Within SCAN, rock salt MgSe in Fm3̄m is found to have a unit cell volume of 162.4 Å³ and a number of formula units Z of 4.
TiCuAg in I4mm was studied in SCAN+rVV10, where its unit cell volume (6 atoms) equals 88.38 Å³.
Within DFT-PBEsol, trigonal HfCrC in P3m1 is found to have a unit cell volume of 37.67 Å³ and a number of atoms in the cell of 3.
Within DFT (LDA), Ba2As in R-3m is found to have a unit cell volume (hexagonal axes) of 432.3 Å³, a number of atoms in the cell of 9 and a volume per atom of 48.03 Å³.
Within vdW-DF-cx, orthorhombic TlAuS in Cmcm is found to have a unit cell volume (12 atoms) of 308.0 Å³.
Within PET-OMat-S (machine-learned potential), orthorhombic CsCd₂ in Imma is found to have a unit cell volume of 481.6 Å³ and a number of atoms in the cell of 12.
Within SCAN, cubic CaV₂O₄ in Fd3̄m is found to have a unit cell volume (Z = 8) of 668.6 Å³.
NaPb2SbBr8 in P2/m was studied in r2SCAN+rVV10, where its unit cell volume (Z = 1) equals 406.7 Å³.
Within PW91, wolframite InTaO₄ in P2/c is found to have a unit cell volume (12 atoms) of 150.8 Å³.
ZrSiO4 in P21/c was studied in SevenNet-l3i5 (machine-learned potential), where its unit cell volume (12 atoms) equals 124.3 Å³ and its volume per atom equals 10.36 Å³.
Within PBE+D3(BJ), tetragonal Rb₂CdI₂Cl₂ in I4/mmm is found to have a unit cell volume (14 atoms) of 503.2 Å³.
monoclinic WS₃ in P2₁/m was studied in r2SCAN+rVV10, where its unit cell volume (Z = 2) equals 157.4 Å³ and its volume per atom equals 19.67 Å³.
Within r2SCAN+rVV10, monoclinic K₂Tl₂CdCl₆ in C2/m is found to have a unit cell volume of 680.9 Å³, a number of formula units Z of 2 and a volume per atom of 30.95 Å³.
hexagonal HfSe in P6̄m2 was studied in SevenNet-l3i5 (machine-learned potential), where its unit cell volume equals 39.14 Å³ and its number of atoms in the cell equals 2.
triclinic Cd₄Hg₂SSe₅ in P1 was studied in PET-OMat-S+D3(BJ) (machine-learned potential), where its unit cell volume (12 atoms) equals 340.6 Å³.
monoclinic VNb₅N₃ in Cm was studied in DFT-HSE06, where its unit cell volume (18 atoms) equals 229.3 Å³ and its volume per atom equals 12.74 Å³.
Lu2HgCd in I4/mmm was studied in DFT-PBE, where its unit cell volume equals 196.8 Å³, its number of formula units Z equals 2 and its volume per atom equals 24.60 Å³.
orthorhombic perovskite MgTiO₃ in Pnma was studied in SevenNet-0 (machine-learned potential), where its unit cell volume (Z = 4) equals 202.4 Å³.
Within SCAN+rVV10, tetragonal Ti₅Ir₃ in P4/mmm is found to have a unit cell volume (Z = 1) of 118.7 Å³ and a volume per atom of 14.84 Å³.
Within MACE-MPA-0 (machine-learned potential), tetragonal HfNbAg in I4mm is found to have a unit cell volume of 116.3 Å³, a number of formula units Z of 2 and a volume per atom of 19.39 Å³.
Within DFT-PBE, CuAl3 in P4/mmm is found to have a unit cell volume (Z = 1) of 60.31 Å³.
rhombohedral K₃RbCdAs₂ in R3m was studied in DFT-PBEsol, where its unit cell volume (hexagonal axes, 21 atoms) equals 808.3 Å³.
orthorhombic Lu₇Au₂Te₂ in Imm2 was studied in DFT-PBE, where its unit cell volume (22 atoms) equals 581.7 Å³.
perovskite RbCuF₃ in I4/mcm was studied in DFT-r2SCAN, where its unit cell volume equals 284.2 Å³, its number of atoms in the cell equals 20 and its volume per atom equals 14.21 Å³.
orthorhombic In₅N₂PSb₂ in Imm2 was studied in DFT-r2SCAN, where its unit cell volume equals 479.5 Å³ and its number of formula units Z equals 2.
tetragonal Sr₂PbTi₃O₉ in P4/mmm was studied in DFT-r2SCAN, where its unit cell volume (Z = 1) equals 181.0 Å³.
rhombohedral CoPd in R3̄m was studied in MEAM (force field), where its unit cell volume (hexagonal axes, 6 atoms) equals 78.96 Å³.
orthorhombic YIrGe in Pnma was studied in PET-MAD-S 1.6 (machine-learned potential), where its unit cell volume (12 atoms) equals 223.7 Å³.
zinc blende ZnTe was studied in DFT-PBEsol, where its unit cell volume equals 222.3 Å³, its number of formula units Z equals 4 and its volume per atom equals 27.78 Å³.
orthorhombic ZrWCoSi₂ in F222 was studied in SevenNet-0 (machine-learned potential), where its unit cell volume (20 atoms) equals 302.6 Å³.
Within DFT-r2SCAN, orthorhombic LiSbS₂ in Pnma is found to have a unit cell volume of 358.9 Å³ and a number of atoms in the cell of 16.
orthorhombic Sm₂ZrS₅ in Pnma was studied in r2SCAN+rVV10, where its unit cell volume (32 atoms) equals 666.2 Å³.